Mg₂CdS₃ in No. 43
functional: r²SCAN+rVV10
G: 19 GPa
modulus of elasticity: 52 GPa

PrAgAs₂ in No. 62
functional: DFT (r2SCAN)
partial DOS of Pr 5d states at E_F per eV and Pr atom: 0.096
partial DOS of Ag 4d states at E_F per eV and Ag atom: 0.034
partial DOS of As 4s states at E_F per eV and As atom: 0.012
partial DOS of As 4p states at E_F per eV and As atom: 0.15